Computed values

With PBEsol, we obtain for CoGe<sub>2</sub> [Pnnm, No. 58] (fixed IrGe<sub>2</sub> cell) a magnetic moment of 0.2 μ_B/atom. With r²SCAN+rVV10, we obtain for CaY2Te2Se2 [P2/m] (at 300 K) a phonon thermal conductivity along the a axis of 4.6 W/m·K, a lattice thermal conductivity κ<sub>l</sub> in the b direction of 5.3 W/m·K and a lattice thermal conductivity along the c axis of 3.2 W/m·K. Calculations on Y<sub>2</sub>FeRuSi<sub>2</sub> [P-4m2, No. 115] with r²SCAN (remark: metallic, and in good metals electrons carry most of the heat) yield a K/μ of 1.88, a longitudinal sound velocity of 5.50 km/s, a shear sound velocity of 3.07 km/s, a mean acoustic wave velocity of 3.42 km/s, a characteristic Debye temperature Θ of 384 K and a minimum lattice thermal conductivity κ<sub>min</sub> of 0.92 W/m·K. Calculations on Sn-119 Mossbauer data on C<sub>8</sub>H<sub>12</sub>Cl<sub>6</sub>N<sub>6</sub>O<sub>2</sub>Sn [P-1, No. 2] with r²SCAN+rVV10 yield a tin isomer shift referenced to SnO<sub>2</sub> or CaSnO<sub>3</sub> of 0.65 mm/s, a nuclear quadrupole splitting of Sn of -0.25 mm/s, a tin electric field gradient (V<sub>zz</sub>) of 2.84 ×10²¹ V/m² and an EFG asymmetry parameter η at the Sn site of 0.69.